Calculated properties

formula, symmetry, method, result
BaSrCd2F8, I-4, r2SCAN, Vzz(Ba) 2.09 ×10²¹ V/m²; barium electric field gradient (EFG) asymmetry parameter 0.00; Ba quadrupolar coupling magnitude 11.9 MHz; highest NQR transition frequency for Ba 5.97 MHz; Vzz(Sr) 1.66 ×10²¹ V/m²; strontium electric field gradient (EFG) asymmetry parameter 0.00
Al2 Co3 Cu1 Zr2, P3m1, r2SCAN, Vzz(Cu) -2.51 ×10²¹ V/m²; copper electric field gradient (EFG) asymmetry parameter 0.15; Cu quadrupolar coupling magnitude 13.3 MHz; highest NQR transition frequency for Cu 6.69 MHz
Al3 F12 K2 Tl1, R-3m, r2SCAN, Vzz(Al) -3.08 ×10²¹ V/m²; aluminum electric field gradient (EFG) asymmetry parameter 0.04; Al quadrupolar coupling magnitude 10.9 MHz; highest NQR transition frequency for Al 3.28 MHz
As2 Pt1 Se3 Y6, C2/m, r2SCAN, Vzz(As) 1.31 ×10²¹ V/m²; arsenic electric field gradient (EFG) asymmetry parameter 0.52; As quadrupolar coupling magnitude 9.86 MHz; highest NQR transition frequency for As 5.15 MHz
TlHgCdCl5, C2/c, r2SCAN+rVV10, Vzz(Tl) 10.1 ×10²¹ V/m²; thallium electric field gradient (EFG) asymmetry parameter 0.37; Vzz(Cd) -6.16 ×10²¹ V/m²; cadmium electric field gradient (EFG) asymmetry parameter 0.58
Y3Mg3Ir2Zn, P-62m, r2SCAN, Vzz(Y) 5.52 ×10²¹ V/m²; yttrium electric field gradient (EFG) asymmetry parameter 0.75; Vzz(Mg) -0.58 ×10²¹ V/m²; magnesium electric field gradient (EFG) asymmetry parameter 0.66; Mg quadrupolar coupling magnitude 2.80 MHz; highest NQR transition frequency for Mg 0.784 MHz
Fe3 Ti1 V2, P4/mmm, r2SCAN, Vzz(Ti) -0.12 ×10²¹ V/m²; titanium electric field gradient (EFG) asymmetry parameter 0.00; Ti quadrupolar coupling magnitude 0.736 MHz; highest NQR transition frequency for Ti 0.158 MHz; Vzz(V) -0.10 ×10²¹ V/m²; vanadium electric field gradient (EFG) asymmetry parameter 0.00
Ca2 Cl8 Na1 Y1, P2/m, r2SCAN+rVV10, Vzz(Na) -0.57 ×10²¹ V/m²; sodium electric field gradient (EFG) asymmetry parameter 0.55; Na quadrupolar coupling magnitude 1.43 MHz; highest NQR transition frequency for Na 0.750 MHz; Vzz(Ca) -0.80 ×10²¹ V/m²; calcium electric field gradient (EFG) asymmetry parameter 0.26
Eu1 Ge1 Pt1, P213, r2SCAN, Vzz(Eu) 4.01 ×10²¹ V/m²; europium electric field gradient (EFG) asymmetry parameter 0.00; Eu quadrupolar coupling magnitude 87.5 MHz; highest NQR transition frequency for Eu 26.3 MHz; Vzz(Ge) 8.41 ×10²¹ V/m²; germanium electric field gradient (EFG) asymmetry parameter 0.00
C10H6Cd2O10, C2/c, r2SCAN+rVV10, Vzz(Cd) 6.24 ×10²¹ V/m²; cadmium electric field gradient (EFG) asymmetry parameter 0.72
Al1 Fr1 S3, P21/c, r2SCAN+rVV10, Vzz(Fr) -8.84 ×10²¹ V/m²; francium electric field gradient (EFG) asymmetry parameter 0.74; Vzz(Al) 0.86 ×10²¹ V/m²; aluminum electric field gradient (EFG) asymmetry parameter 0.76; Al quadrupolar coupling magnitude 3.05 MHz; highest NQR transition frequency for Al 0.839 MHz
ScMgZn6, Amm2, r2SCAN, Vzz(Sc) -0.40 ×10²¹ V/m²; scandium electric field gradient (EFG) asymmetry parameter 0.16; Sc quadrupolar coupling magnitude 2.14 MHz; highest NQR transition frequency for Sc 0.456 MHz; Vzz(Mg) 0.74 ×10²¹ V/m²; magnesium electric field gradient (EFG) asymmetry parameter 0.56
Co2 Cu1 Fe1 N1, P4/mmm, r2SCAN, Vzz(Fe) -9.05 ×10²¹ V/m²; iron electric field gradient (EFG) asymmetry parameter 0.00; Vzz(Co) -6.42 ×10²¹ V/m²; cobalt electric field gradient (EFG) asymmetry parameter 0.61; Co quadrupolar coupling magnitude 65.2 MHz; highest NQR transition frequency for Co 13.4 MHz
Br2 Cl4 Pu1 Tl2, C2/m, r2SCAN+U, Vzz(Cl) 3.26 ×10²¹ V/m²; chlorine electric field gradient (EFG) asymmetry parameter 0.08; Cl quadrupolar coupling magnitude 6.44 MHz; highest NQR transition frequency for Cl 3.22 MHz
Cs2AmBr6, P-3m1, r2SCAN+rVV10, Vzz(Cs) 0.72 ×10²¹ V/m²; cesium electric field gradient (EFG) asymmetry parameter 0.63; Cs quadrupolar coupling magnitude 0.060 MHz; highest NQR transition frequency for Cs 0.012 MHz; Vzz(Br) 18.2 ×10²¹ V/m²; bromine electric field gradient (EFG) asymmetry parameter 0.23
Mn4AlSnC2, P-6m2, r2SCAN, Vzz(C) 0.45 ×10²¹ V/m²; carbon electric field gradient (EFG) asymmetry parameter 0.00